Pd3Sr2As3 in Immm, No. 71; r²SCAN; energy above the hull (EAH) 0.0 meV per atom; cohesive energy (E_coh) 4.01 eV/atom; DOS at E_F 0.30 per eV per atom; bare Sommerfeld coefficient 5.68 mJ/(mol K²); D_calc 7.06 g cm⁻³
Cu14PtPd in Amm2, No. 38; r²SCAN; energy above the hull (EAH) 33 meV per atom; cohesive energy (E_coh) 4.06 eV/atom; DOS at E_F 0.31 per eV per atom; bare Sommerfeld coefficient 11.7 mJ/(mol K²); D_calc 10.28 g cm⁻³; ΔH_f (incl. SOC) -0.034 eV/atom
Co2VTiP2 in P-4m2, No. 115; PBEsol+DMFT; linear specific heat coefficient γ 31.356 mJ/(mol K²)
KPtNpS3 in Cmcm; r²SCAN; energy above the hull (EAH) 120 meV per atom; cohesive energy (E_coh) 4.68 eV/atom; DOS at E_F 0.31 per eV per atom; bare Sommerfeld coefficient 4.32 mJ/(mol K²); D_calc 6.59 g cm⁻³; ΔH_f (incl. SOC) -1.369 eV/atom
Sr3As4 in Fdd2, No. 43; r²SCAN+rVV10; C_V at 50 K 72.8 J/(mol K); C_V at 100 K 131.6 J/(mol K); C_V at 200 K 161.7 J/(mol K); C_V at 298 K 168.7 J/(mol K); C_V at 600 K 172.9 J/(mol K); C_V at 1000 K 174.3 J/(mol K)
Ru4YB4 in P4_2/n, No. 86; r²SCAN; energy above the hull (EAH) 7 meV per atom; cohesive energy (E_coh) 6.53 eV/atom; DOS at E_F 0.78 per eV per atom; bare Sommerfeld coefficient 16.47 mJ/(mol K²); D_calc 8.06 g cm⁻³
alpha-Ti2O3 (11-20) surface, 5.0 Å thick film; PBEsol+DMFT; linear specific heat coefficient γ 12.530 mJ/(mol K²)
AlNiV2 in P4/mmm, No. 123; r²SCAN; energy above the hull (EAH) 72 meV per atom; cohesive energy (E_coh) 4.70 eV/atom; DOS at E_F 1.00 per eV per atom; bare Sommerfeld coefficient 9.44 mJ/(mol K²); D_calc 6.03 g cm⁻³
YMgZn11 in C2/m; r²SCAN; energy above the hull (EAH) 60 meV per atom; cohesive energy (E_coh) 1.88 eV/atom; DOS at E_F 0.19 per eV per atom; bare Sommerfeld coefficient 5.7 mJ/(mol K²); D_calc 6.79 g cm⁻³
Zn3Co2Si in Fd-3m, No. 227; r²SCAN; energy above the hull (EAH) 8 meV per atom; cohesive energy (E_coh) 3.29 eV/atom; DOS at E_F 0.26 per eV per atom; bare Sommerfeld coefficient 3.72 mJ/(mol K²); D_calc 7.73 g cm⁻³
NiLaB in Cmce, No. 64; PET-MAD, harmonic, at constant volume, on a structure that the potential relaxed and DFT didn't; harmonic heat capacity at 298 K by a learned potential 64.8 J/(mol K)
NbMoN in P4/nmm; PBEsol+DMFT; linear specific heat coefficient γ 2.085 mJ/(mol K²)